First-principles data

## Be₂GeO₄ (I4̄2d), temperature: 900, bands: hse06, carriers: electrons, doping: 19
r2SCAN's bands fitted to HSE06's (with spin-orbit coupling) results
band gap of the bands used, in HSE06 with spin-orbit coupling: 6.01 eV

## antifluorite Li₂S (Fm3̄m)
r2SCAN's bands fitted to HSE06's (with spin-orbit coupling) results
band gap of the bands used, in HSE06 with spin-orbit coupling: 4.30 eV